| compound | space group | case | method | remark | formation energy for E_F in the middle of the band gap [eV] |
|---|---|---|---|---|---|
| Au2 O11 Se4 | C2/c | interstitial Li atom (Li(i)), in equilibrium with the host's decomposition products | r²SCAN with HSE06 band edges | further charges may be stable | 0.55 |
| Dy1 O2 Rb1 | R-3m | Dy-site Mg (MgDy), under the most favorable growth conditions for the defect | r²SCAN with HSE06 band edges | - | 0.42 |
| B2CS | I-42d | S on C's site, in the growth that favours it most | r²SCAN with HSE06 band edges | further charges may be stable | 2.86 |
| Hf2(CN2)N2 | P-3m1 | Si on N's site, site 2c at 0 0 0.15, in equilibrium with the phases into which the crystal would decompose | r²SCAN with HSE06 band edges | further charges may be stable | 7.20 |
| silicon oxide phosphate (Si5O(PO4)6) | R-3 | O-site S (SO), 18f (0.02, 0.82, 0.41), growth conditions giving the lowest defect formation energy | r²SCAN with HSE06 band edges | further charges may be stable | 0.92 |
| Ag1 Ba1 Se3 Y1 | Cmcm | Se-site F (FSe), 8f (0, 0.36, 0.05), growth conditions giving the lowest defect formation energy | r²SCAN+rVV10 with HSE06 band edges | - | 1.96 |
| orthorhombic molybdenum trioxide | - | O self-interstitial (O(i)), in equilibrium with the host's decomposition products | r²SCAN+rVV10 with HSE06 band edges | - | 2.06 |
| Li4 O5 Se1 | C2/c | interstitial H atom (H(i)), under the most favorable growth conditions for the defect | r²SCAN with HSE06 band edges | - | 1.27 |
| Ga2 Ge1 O5 | Cmcm | O-site Cl (ClO), 8f (0, 0.05, 0.62), growth conditions giving the lowest defect formation energy | r²SCAN with HSE06 band edges | further charges may be stable | 1.33 |
| Ca5(BO3)3F | Cm | interstitial O, in the growth that favours it most | r²SCAN with HSE06 band edges | - | 0.87 |
| MgSi2B12 | Pnma | P on Si's site, site 4c at 0.42 0.25 0.1, in the growth that favours it most | r²SCAN with HSE06 band edges | - | 0.72 |
| hexagonal Tb$_3$CuSiSe$_7$ | No. 173 | antisite Tb on the Cu sublattice, at the chemical potential limit most favorable to the defect | r²SCAN with HSE06 band edges | further charges may be stable | 2.04 |
| Cl1 F6 Na3 Sn2 | R-3c | F-site O (OF), under the most favorable growth conditions for the defect | r²SCAN with HSE06 band edges | further charges may be stable | 1.72 |
| ZnCN2 | I-42d | interstitial H, in the growth that favours it most | r²SCAN with HSE06 band edges | - | 1.73 |
| As3 Be2 Ge2 P1 | C2 | P-site C (CP), under the most favorable growth conditions for the defect | r²SCAN with HSE06 band edges | - | 1.72 |
| F2 Mg2 O3 Se1 | Pnma | Mg-site Al (AlMg), under the most favorable growth conditions for the defect | r²SCAN with HSE06 band edges | - | 1.42 |
| Sb4O4(SO4)(OH)2 | Pca21 | F on O's site, site 4a at 0.12 0.49 0.59, in equilibrium with the phases into which the crystal would decompose | r²SCAN with HSE06 band edges | further charges may be stable | 0.89 |
| cubic antiperovskite Ca3GeO | Pm-3m | La on Ca's site, in the growth that favours it most | r²SCAN with HSE06 band edges | further charges may be stable | 0.49 |
| Cd1 In4 P4 Se1 | R3m | P-site C (CP), under growth conditions most conducive to the defect, on the 3a site at (0, 0, 0.25) | r²SCAN+rVV10 with HSE06 band edges | - | 2.18 |
| Bi6WO12 | R-3 | interstitial H, in the growth that favours it most | r²SCAN+rVV10 with HSE06 band edges | - | 0.37 |
| Ca3 Ge4 | P6_3/m | Ge-site P (PGe), defect at 2d (2/3, 1/3, 0.25), optimal synthesis conditions for its formation | r²SCAN with HSE06 band edges | - | 0.67 |
| beta-HgS | F-43m | Ag on Hg's site, in the growth that favours it most | r²SCAN+rVV10 with HSE06 band edges | - | 0.80 |
| molybdenum sulfide selenide (MoSeS) | P-3m1 | interstitial H atom (H(i)), under the most favorable growth conditions for the defect | r²SCAN+rVV10 with HSE06 band edges | further charges may be stable | 1.78 |
| Ir1 S1 Si1 | P2_1/c | S-site Cl (ClS), under the most favorable growth conditions for the defect | r²SCAN with HSE06 band edges | further charges may be stable | 1.82 |